Simulation summary

At the HSE06 level, rhombohedral Rb2PuTa3O12 in #166 shows a calculated band gap of 2.44 eV. According to HSE06 + SOC, orthorhombic InSiP3 in #62 has a undoped Seebeck coefficient (a, 300 K) of -534 μV/K, a undoped Seebeck coefficient (a, 600 K) of -256 μV/K, a undoped Seebeck coefficient (a, 900 K) of -155 μV/K, a undoped Seebeck coefficient (b, 300 K) of -472 μV/K, a undoped Seebeck coefficient (b, 600 K) of -306 μV/K and a undoped Seebeck coefficient (b, 900 K) of -248 μV/K. At the r2SCAN level, orthorhombic CdHOF in #31 shows a highest zone-centre vibration of the computed cell of 3548 cm⁻¹. At the r2SCAN level, V4Rh2Pt3 in C2/m shows a plasma frequency of 2.46 eV, a rms Fermi velocity of 2.11 ×10⁵ m/s, a resistivity times mean free path of 18.4 ×10⁻¹⁶ Ω m², a lowest plasma frequency of 1.83 eV, a highest plasma frequency of 3.03 eV and a resistivity times mean free path along best axis of 12.5 ×10⁻¹⁶ Ω m². According to r2SCAN, a-HfO2 with a crystalline AlV metal gate, with 4.5 O/nm² at the interface (remark: a learned potential made the glass; this method failed its lab check) has an effective work function of 3.981 eV. According to r2SCAN, monoclinic La2AuSn2 in #12 has a mean Bader charge (La) of 1.39 e, a mean Bader charge (Au) of -1.23 e and a mean Bader charge (Sn) of -0.77 e. According to HSE06+D3(BJ), trigonal HfSn2Te6 in #164 (+2% biaxial strain in the (0001) plane) has a calculated band gap of 0.00 eV. At the r2SCAN with HSE06 band edges level, Va_Zr in tetragonal Zr3GeO8 in #121 (site 4d at 0 0.5 0.25, in the growth that favours it most) shows a formation energy with Fermi level at valence band top (charge -4) of 14.30 eV.